[r2SCAN meta-GGA] DyRe2 in P63/mmc, hexagonal: absorption of a small sphere in water (400 to 700 nm) = 13 μm²/μm³, absorption of a small sphere in water (700 to 1350 nm) = 3.3 μm²/μm³
[r2SCAN meta-GGA] Co2SiTi in Fm-3m, cubic: absorption of a small sphere in water (400 to 700 nm) = 4.0 μm²/μm³, absorption of a small sphere in water (700 to 1350 nm) = 3.0 μm²/μm³
[r²SCAN+rVV10] NbNiS2 in P21/c: absorption of a small sphere in water (400 to 700 nm) = 12 μm²/μm³, absorption of a small sphere in water (700 to 1350 nm) = 4.5 μm²/μm³
[r2SCAN meta-GGA] ScMgNiPt in F-43m: absorption of a small sphere in water (400 to 700 nm) = 27 μm²/μm³, absorption of a small sphere in water (700 to 1350 nm) = 5.3 μm²/μm³
[r2SCAN meta-GGA] Rh2Ti3W in P4/mmm, tetragonal: absorption of a small sphere in water (400 to 700 nm) = 12 μm²/μm³, absorption of a small sphere in water (700 to 1350 nm) = 3.5 μm²/μm³
[r2SCAN meta-GGA] Ag2Pd2Sr7 in Imm2, orthorhombic: absorption of a small sphere in water (400 to 700 nm) = 42 μm²/μm³, absorption of a small sphere in water (700 to 1350 nm) = 6.3 μm²/μm³
[r2SCAN meta-GGA] CaPdPtIn2 in P4/nmm: absorption of a small sphere in water (400 to 700 nm) = 29 μm²/μm³, absorption of a small sphere in water (700 to 1350 nm) = 4.4 μm²/μm³
[r2SCAN meta-GGA] Ba2PdO4 in I4/mmm: absorption of a small sphere in water (400 to 700 nm) = 17 μm²/μm³, absorption of a small sphere in water (700 to 1350 nm) = 16 μm²/μm³
[r2SCAN meta-GGA] Sr2Au3Zn6 in P-62m: absorption of a small sphere in water (400 to 700 nm) = 19 μm²/μm³, absorption of a small sphere in water (700 to 1350 nm) = 3.6 μm²/μm³
[r2SCAN meta-GGA] MgPd2P in Pnma: absorption of a small sphere in water (400 to 700 nm) = 18 μm²/μm³, absorption of a small sphere in water (700 to 1350 nm) = 6.8 μm²/μm³
[r2SCAN meta-GGA] Mg2Zr2Zn in I4/mmm: absorption of a small sphere in water (400 to 700 nm) = 15 μm²/μm³, absorption of a small sphere in water (700 to 1350 nm) = 5.0 μm²/μm³
[r2SCAN meta-GGA] Sc2Pt2Al in C2/c: absorption of a small sphere in water (400 to 700 nm) = 19 μm²/μm³, absorption of a small sphere in water (700 to 1350 nm) = 5.9 μm²/μm³
[r²SCAN+rVV10] BSe2Th3 in C2/m, monoclinic: absorption of a small sphere in water (400 to 700 nm) = 20 μm²/μm³, absorption of a small sphere in water (700 to 1350 nm) = 12 μm²/μm³
[r2SCAN meta-GGA] Ba2Ir3PdSb4 in P-4m2, tetragonal: absorption of a small sphere in water (400 to 700 nm) = 26 μm²/μm³, absorption of a small sphere in water (700 to 1350 nm) = 7.4 μm²/μm³
[r2SCAN meta-GGA] Fe3Mn in I4/mmm, tetragonal: absorption of a small sphere in water (400 to 700 nm) = 17 μm²/μm³, absorption of a small sphere in water (700 to 1350 nm) = 7.4 μm²/μm³
[r2SCAN meta-GGA] Al2Ba3GeSn in Imm2, orthorhombic: absorption of a small sphere in water (400 to 700 nm) = 13 μm²/μm³, absorption of a small sphere in water (700 to 1350 nm) = 4.3 μm²/μm³